Calculated properties

Compound, Space group, Functional, Highest principal refractive index n_max (λ → ∞), Effective single-oscillator energy [eV]
Ca3Lu2Ta2Mo3O20, P2/c, "r2SCAN with the gap of HSE06, with independent particles", 2.07, 9.3